DFT results

Within r²SCAN, orthorhombic RhAl6 (Cmcm, orthorhombic) is found to have a plasma frequency ωp of 4.76 eV, a Fermi velocity vF (rms) of 6.08 ×10⁵ m/s, an interconnect figure of merit ρλ of 14.5 ×10⁻¹⁶ Ω m², a smallest principal plasma frequency of 4.29 eV, a maximum Drude plasma frequency of 5.51 eV and a ρλ product along the best axis of 11.1 ×10⁻¹⁶ Ω m².

tetragonal ordered W0.5Mo0.5Ni7 (P4/mmm, tetragonal) was studied in r2SCAN with spin–orbit coupling, where its spin-only magnetisation equals 0.21 T.

rhombohedral Mg3Rh2Sn2 (R-3m, rhombohedral) was studied in r²SCAN, where its D(EF) with spin-orbit interaction equals 0.33 per eV per atom.

Within r²SCAN, tetragonal Y3ZrRh4 (P4/mmm, tetragonal) ((001) in-plane biaxial strain of +2%) is found to have a perpendicular strain ε⊥ along the (001) normal of -2.224 %.

Within r²SCAN, rhombohedral Sr4PdO6 (R-3c, rhombohedral) (for T = 600 K) is found to have a frequency at 50% cumulative lattice thermal conductivity of 66 cm-1 and a frequency at 90% cumulative lattice thermal conductivity of 205 cm-1.

Within r²SCAN, orthorhombic barium cuprate (BaCuO2) (Cmcm, orthorhombic) is found to have a hull distance of 21 meV per atom, an E_coh of 4.75 eV per atom and a density of 5.97 g/cm³.

Within r2SCAN+rVV10, orthorhombic CsBBr3 (Pnnm, orthorhombic) is found to have a size of the B NMR quadrupolar coupling CQ of 2.30 MHz and a B NQR frequency ν_NQR (highest line) of 1.15 MHz.

Pb3CdSe4 (Amm2) (at 2 GPa) was studied in GFN1-xTB (tight binding), where its volume per atom equals 24.7 Å^3/atom.

The (201) face of orthorhombic nickel disulphide (NiS2) (Pnnm, orthorhombic) was studied in r2SCAN+rVV10, where its γ_surf equals 0.87 J/m².

trigonal MnN2Se2 (P-3m1, trigonal) ((0001) in-plane biaxial strain of +3%) was studied in rev-vdW-DF2, where its volume per atom equals 21.5 Å^3/atom.

The O 1s core level of koechlinite (Bi2MoO6) was studied in HSE06, where its binding energy relative to the valence band maximum equals 526.90 eV.

Within r2SCAN+D4, hexagonal Cu6ZnAl (P-6m2, hexagonal) is found to have a ΔEf of -0.14 eV per atom.